Calculated properties

Q: What does LDA give for MoRhP (Pnma) (compare: mixture)?
A: The LDA-calculated energy gap is 0.00 eV.

Q: What does LDA give for Ag6ZnAl (P-6m2) (compare: mixture)?
A: The LDA-calculated energy gap is 0.00 eV.